Simulation summary

When CaMg6In2 in P4/mmm is calculated with r2SCAN, the interband ε2 (0.5 eV) is 75, the interband ε2 (0.75 eV) is 67, the interband ε2 (1 eV) is 52, the interband ε2 (1.25 eV) is 37, the interband ε2 (1.5 eV) is 35 and the interband ε2 (2 eV) is 18. When CsTlPbBi2 in I-4m2, tetragonal is calculated with r2SCAN+rVV10, the interband ε2 (3 eV) is 15 and the interband ε2 (5 eV) is 4.6. We ran r2SCAN on La3PdPt2Sn3 in P-62m, hexagonal and found that its interband ε2 (3 eV) is 13 and its interband ε2 (5 eV) is 9.0. When Pd2Zn in P2/m is calculated with r2SCAN, the interband ε2 (0.5 eV) is 71, the interband ε2 (0.75 eV) is 46, the interband ε2 (1 eV) is 31, the interband ε2 (1.25 eV) is 27, the interband ε2 (1.5 eV) is 24 and the interband ε2 (2 eV) is 17. We ran r2SCAN on Hf3Mn2Cu in P4/mmm and found that its interband ε2 (3 eV) is 11 and its interband ε2 (5 eV) is 11. When CaSn2Bi2 in R-3m, rhombohedral is calculated with r2SCAN+rVV10, the interband ε2 (3 eV) is 25 and the interband ε2 (5 eV) is 2.3. When HfTi2 in P-62m, hexagonal is calculated with r2SCAN, the interband ε2 (3 eV) is 15 and the interband ε2 (5 eV) is 7.6. We ran r2SCAN on Zr2Ni3 in Fdd2, orthorhombic and found that its interband ε2 (3 eV) is 19 and its interband ε2 (5 eV) is 9.0. When CaLaNi6Pt2B2 in P6/mmm is calculated with r2SCAN, the interband ε2 (3 eV) is 14 and the interband ε2 (5 eV) is 6.7. We ran r2SCAN on Nb7Rh in R-3m, rhombohedral and found that its interband ε2 (0.5 eV) is 105, its interband ε2 (0.75 eV) is 72, its interband ε2 (1 eV) is 61, its interband ε2 (1.25 eV) is 43, its interband ε2 (1.5 eV) is 35 and its interband ε2 (2 eV) is 28. We ran r2SCAN on Zr6Ni2N in C2/m and found that its interband ε2 (0.5 eV) is 67, its interband ε2 (0.75 eV) is 51, its interband ε2 (1 eV) is 41, its interband ε2 (1.25 eV) is 37, its interband ε2 (1.5 eV) is 29 and its interband ε2 (2 eV) is 21. We ran r2SCAN on CoRuRh2 in P4/mmm and found that its interband ε2 (3 eV) is 19 and its interband ε2 (5 eV) is 4.9. When ZnAlSn2As4 in I-42m, tetragonal is calculated with r2SCAN+rVV10, the interband ε2 (3 eV) is 10 and the interband ε2 (5 eV) is 12. When Ta4Ir5Zn in P4/mmm is calculated with r2SCAN, the interband ε2 (3 eV) is 24 and the interband ε2 (5 eV) is 12. When Cu3ZnGe in P-1, triclinic is calculated with r2SCAN, the interband ε2 (3 eV) is 9.5 and the interband ε2 (5 eV) is 7.6. When ZrTiPd in I4mm, tetragonal is calculated with r2SCAN, the interband ε2 (3 eV) is 10 and the interband ε2 (5 eV) is 8.7. We ran r2SCAN+rVV10 on SrAg2GeTe4 in I222, orthorhombic and found that its interband ε2 (0.5 eV) is 2.8, its interband ε2 (0.75 eV) is 1.4, its interband ε2 (1 eV) is 1.3, its interband ε2 (1.25 eV) is 1.7, its interband ε2 (1.5 eV) is 2.2 and its interband ε2 (2 eV) is 5.2. We ran r2SCAN on Mg2Pd3Si2 in R3m, rhombohedral and found that its interband ε2 (0.5 eV) is 66, its interband ε2 (0.75 eV) is 38, its interband ε2 (1 eV) is 22, its interband ε2 (1.25 eV) is 17, its interband ε2 (1.5 eV) is 17 and its interband ε2 (2 eV) is 7.7. We ran r2SCAN on WCrNiIr in Pmmm and found that its interband ε2 (3 eV) is 28 and its interband ε2 (5 eV) is 10. When Ca3Ag4Si4 in Immm is calculated with r2SCAN, the interband ε2 (3 eV) is 7.3 and the interband ε2 (5 eV) is 7.4. We ran r2SCAN on SrCaZn4 in Imm2, orthorhombic and found that its interband ε2 (3 eV) is 7.9 and its interband ε2 (5 eV) is 3.9. We ran r2SCAN+rVV10 on MgSc5Se8 in F-43m, cubic and found that its interband ε2 (0.5 eV) is 2.9, its interband ε2 (0.75 eV) is 2.0, its interband ε2 (1 eV) is 0.26, its interband ε2 (1.25 eV) is 0.77, its interband ε2 (1.5 eV) is 0.37 and its interband ε2 (2 eV) is 0.01. We ran r2SCAN on Zn3Ga2Al in P63/mmc, hexagonal and found that its interband ε2 (0.5 eV) is 216, its interband ε2 (0.75 eV) is 207, its interband ε2 (1 eV) is 107, its interband ε2 (1.25 eV) is 65, its interband ε2 (1.5 eV) is 31 and its interband ε2 (2 eV) is 10. We ran r2SCAN on AgGaSn2 in P4/mmm, tetragonal and found that its interband ε2 (0.5 eV) is 101, its interband ε2 (0.75 eV) is 87, its interband ε2 (1 eV) is 55, its interband ε2 (1.25 eV) is 50, its interband ε2 (1.5 eV) is 42 and its interband ε2 (2 eV) is 31. When Pd3SbTe in Pmc21, orthorhombic is calculated with r2SCAN, the interband ε2 (0.5 eV) is 52, the interband ε2 (0.75 eV) is 46, the interband ε2 (1 eV) is 39, the interband ε2 (1.25 eV) is 34, the interband ε2 (1.5 eV) is 24 and the interband ε2 (2 eV) is 19. We ran r2SCAN on K4NaU3O12 in Im-3m, cubic and found that its interband ε2 (3 eV) is 1.7 and its interband ε2 (5 eV) is 2.0. When Sc4ZnC2Sb in P-6m2, hexagonal is calculated with r2SCAN, the interband ε2 (0.5 eV) is 28, the interband ε2 (0.75 eV) is 48, the interband ε2 (1 eV) is 31, the interband ε2 (1.25 eV) is 19, the interband ε2 (1.5 eV) is 13 and the interband ε2 (2 eV) is 12. We ran r2SCAN on Ag5SeF4 in I4/m, tetragonal and found that its interband ε2 (0.5 eV) is 9.0, its interband ε2 (0.75 eV) is 1.6, its interband ε2 (1 eV) is 1.5, its interband ε2 (1.25 eV) is 6.2, its interband ε2 (1.5 eV) is 3.8 and its interband ε2 (2 eV) is 2.1. We ran r2SCAN on FeSi-type chromium monosilicide and found that its interband ε2 (3 eV) is 16 and its interband ε2 (5 eV) is 12. When NiAgAs2 in P-3m1, trigonal is calculated with r2SCAN, the interband ε2 (0.5 eV) is 26, the interband ε2 (0.75 eV) is 25, the interband ε2 (1 eV) is 27, the interband ε2 (1.25 eV) is 29, the interband ε2 (1.5 eV) is 31 and the interband ε2 (2 eV) is 25. We ran r2SCAN on Ca3PtAl3 in C2/m, monoclinic and found that its interband ε2 (3 eV) is 5.8 and its interband ε2 (5 eV) is 4.7. When Ag4In5 in C2/m, monoclinic is calculated with r2SCAN, the interband ε2 (0.5 eV) is 121, the interband ε2 (0.75 eV) is 87, the interband ε2 (1 eV) is 59, the interband ε2 (1.25 eV) is 41, the interband ε2 (1.5 eV) is 31 and the interband ε2 (2 eV) is 21.